First-principles data

formula, space group, method, shear modulus [GPa], Young's modulus [GPa], Poisson ratio, density [g/cm³], hydrostatic bulk modulus [GPa], universal anisotropy index
Sn(AsO4)F, Pnma, r2SCAN, 32.9, 82.1, 0.25, 4.72, 38.4, 4.3
Ca5Al2Ge2N8, "Pbcn, No. 60", r2SCAN, 76.2, 191, 0.25, 3.72, 128, 0.08